Al5 Rh1 (#140) by SG4 → cell volume V (24 atoms) 390.6 Å³
Ba1 O1 Se2 Si1 (#19) by DFT-r2SCAN → volume of the conventional unit cell (Z = 4) 508.0 Å³
Mo1 S1 Te3 Ti1 (#8) by rVV10 → conventional cell volume (12 atoms) 304.1 Å³
Lu1 Nb1 O4 (#13) by SevenNet-l3i5 (machine-learned potential) → unit cell volume 144.1 Å³, number of formula units Z 2
Au2 Pd3 Ti1 (#65) by SevenNet-l3i5 (machine-learned potential) → cell volume 194.3 Å³, number of formula units Z 2
Mn1 Pd3 Te4 (#164) by DFT-r2SCAN → unit cell volume (Z = 1) 177.6 Å³
Ag2 Bi1 P1 Sr1 (#107) by PET-OMat-S (machine-learned potential) → cell volume (Z = 2) 247.6 Å³
Bi4 Cd5 Sr1 (#164) by DFT-PBEsol → unit cell volume 299.9 Å³, number of formula units Z 1
Ge1 Mg1 N2 (#156) by DFT-PBEsol → unit cell volume (Z = 1) 47.88 Å³
Sc5GaN6 (Pmmm) by DFT-HSE06 → cell volume (12 atoms) 132.1 Å³
F5 O7 V4 (#5) by r2SCAN+U → unit cell volume (Z = 2) 384.6 Å³
Ge1 O7 Si1 Y2 (#78) by DFT-HSE06 → unit cell volume (44 atoms) 554.3 Å³, volume per atom 12.60 Å³
Ag2 Au3 Ca1 Mg1 (#5) by DFT-PBEsol → unit cell volume (14 atoms) 265.8 Å³
Lu7 Pt3 (#186) by DFT-r2SCAN → cell volume (20 atoms) 496.6 Å³
paraelectric LiTaO3 by DFT-PBE → cell volume (hexagonal axes) 326.4 Å³, number of formula units Z 6
Mo1 N2 Ti1 (#187) by MACE-MPA-0 (machine-learned potential) → volume of the conventional unit cell (Z = 1) 44.93 Å³
Ca1 Ga2 O7 P2 (#155) by r2SCAN+rVV10 → cell volume (hexagonal axes) 523.6 Å³, number of formula units Z 3, volume per atom 14.55 Å³
Ag1 Al2 Ni1 (#160) by EAM (force field) (remark: doubtful: it relaxed to a cell whose proportions differ from the given one's by over 8%) → cell volume V (hexagonal axes, Z = 3) 186.1 Å³
Nb1 Ti1 (#59) by DFT-PBEsol → volume of the conventional unit cell (Z = 2) 68.79 Å³
δ′-LiAl3 by rev-vdW-DF2 → volume of the unit cell 64.96 Å³, number of formula units Z 1
Au1 I4 K1 (#14) by optB86b-vdW → unit-cell volume 466.0 Å³, number of atoms in the cell 12, volume per atom 38.83 Å³
FeSi-type RuSi (P213) by DFT-PBEsol → volume of the unit cell (Z = 4) 103.2 Å³
O6 Sr2 Ti1 Zr1 (#87) by WC → cell volume (20 atoms) 256.0 Å³
pyrite FeS2 by vdW-DF3-opt2 → unit-cell volume 155.6 Å³, number of formula units Z 4